First-principles data

compound & theory & result \\
\hline
Cu$_{2}$CdGeTe$_{4}$(001) on a CuAlS$_{2}$(110) substrate & r2SCAN+rVV10 with HSE06 band edges & hole barrier from Cu$_{2}$CdGeTe$_{4}$ into CuAlS$_{2}$ 1.05 eV; electron barrier from CuAlS$_{2}$ into Cu$_{2}$CdGeTe$_{4}$ -1.56 eV \\
P63/mmc MoTe2(0001) on R-3m Sb2Te3(0001) & r2SCAN+rVV10 with HSE06 band edges & hole barrier from MoTe$_{2}$ into Sb$_{2}$Te$_{3}$ -0.527 eV; electron barrier from Sb$_{2}$Te$_{3}$ into MoTe$_{2}$ 0.470 eV \\